DFT results

Calculations on W2Si3 in I4/mmm with DFT (PBEsol) yield a unit cell volume of 136.1 Å³ and a number of formula units Z of 2. Calculations on SnCd4Se2Te3 in R3m with PET-MAD-S 1.6 (machine-learned potential) yield a unit cell volume (hexagonal axes, 30 atoms) of 801.6 Å³.